First-principles data

We ran DFT (r2SCAN) on glassy Si0.88Al0.12O0.2N1.16 (remark: a learned potential made the glass) and found that its low-frequency dielectric constant is 8.325.
When amorphous Hf63Ta16La14Sc7 oxide is calculated with DFT (r2SCAN) (remark: a learned potential made the glass), the low-frequency dielectric constant is 21.121.
We ran DFT (r2SCAN) on a-Zn$_{0.72}$Sn$_{0.16}$Al$_{0.12}$O$_{1.22}$ (remark: a learned potential made the glass) and found that its low-frequency dielectric constant is 12.779.
When a-S$_{0.7}$Ge$_{0.15}$Te$_{0.15}$ is calculated with r2SCAN+rVV10 (remark: a learned potential made the glass), the ε$_{s}$ is 8.78.
We ran DFT (r2SCAN) on a-Hf$_{0.54}$Zr$_{0.33}$Al$_{0.13}$O$_{1.94}$ (remark: a learned potential made the glass) and found that its low-frequency dielectric constant is 19.369.
We ran DFT (r2SCAN) on amorphous aluminum lutetium oxynitride (Al$_{0.54}$Lu$_{0.46}$O$_{1.11}$N$_{0.26}$) (remark: a learned potential made the glass) and found that its low-frequency dielectric constant is 11.709.
When amorphous Ge37Ti28Al24Si11 oxide is calculated with DFT (r2SCAN) (remark: a learned potential made the glass), the low-frequency dielectric constant is 9.850.
When a-Ti$_{0.71}$La$_{0.17}$Hf$_{0.12}$O$_{1.92}$ is calculated with DFT (r2SCAN) (remark: a learned potential made the glass), the low-frequency dielectric constant is 30.094.
When a-Ge$_{0.51}$Ti$_{0.49}$O$_{x}$ is calculated with DFT (r2SCAN) (remark: a learned potential made the glass), the low-frequency dielectric constant is 11.108.
When a-Ti$_{0.51}$Nb$_{0.49}$O$_{2.24}$ is calculated with DFT (r2SCAN) (remark: a learned potential made the glass), the low-frequency dielectric constant is 26.9.
When a-In$_{0.85}$W$_{0.1}$Al$_{0.05}$O$_{1.65}$ is calculated with DFT (r2SCAN) (remark: a learned potential made the glass), the low-frequency dielectric constant is 16.469.
When a-Al$_{0.53}$B$_{0.28}$Na$_{0.14}$Ti$_{0.05}$O$_{1.38}$ is calculated with DFT (r2SCAN) (remark: a learned potential made the glass), the low-frequency dielectric constant is 6.82.
When amorphous Si71B21Ca8 oxynitride with 20% N is calculated with DFT (r2SCAN) (remark: a learned potential made the glass), the low-frequency dielectric constant is 5.29.
When amorphous indium tungsten oxide (W/(In+W) = 0.15) is calculated with DFT (r2SCAN) (remark: a learned potential made the glass), the low-frequency dielectric constant is 17.772.
We ran DFT (r2SCAN) on a-Si$_{0.55}$B$_{0.36}$Al$_{0.09}$O$_{1.78}$ (remark: a learned potential made the glass) and found that its low-frequency dielectric constant is 3.977.
When a-Hf$_{0.4}$Zr$_{0.35}$Ta$_{0.25}$O$_{2.12}$ is calculated with DFT (r2SCAN) (remark: a learned potential made the glass), the low-frequency dielectric constant is 21.210.
When amorphous Zr54La26Al20 oxide is calculated with DFT (r2SCAN) (remark: a learned potential made the glass), the low-frequency dielectric constant is 21.424.
We ran DFT (r2SCAN) on a-Hf$_{0.72}$W$_{0.28}$O$_{2.28}$ (remark: a learned potential made the glass) and found that its low-frequency dielectric constant is 15.692.
We ran DFT (r2SCAN) on a-Ta$_{0.44}$W$_{0.33}$Nb$_{0.23}$O$_{2.67}$ (remark: a learned potential made the glass) and found that its low-frequency dielectric constant is 16.892.
When a-Se$_{0.68}$Ge$_{0.19}$In$_{0.13}$ is calculated with DFT (r2SCAN) (remark: a learned potential made the glass), the low-frequency dielectric constant is 12.692.
We ran DFT (r2SCAN) on amorphous In84Zn16 oxide (remark: a learned potential made the glass) and found that its low-frequency dielectric constant is 15.063.
We ran DFT (r2SCAN) on amorphous Ta51Si31Ti10Ga8 oxide (remark: a learned potential made the glass) and found that its low-frequency dielectric constant is 11.838.
When a-Ta$_{0.58}$Ga$_{0.42}$O$_{2.08}$ is calculated with DFT (r2SCAN) (remark: a learned potential made the glass), the low-frequency dielectric constant is 15.467.
When a-Zn$_{0.56}$In$_{0.24}$Si$_{0.2}$O$_{1.32}$ is calculated with DFT (r2SCAN) (remark: a learned potential made the glass), the low-frequency dielectric constant is 12.543.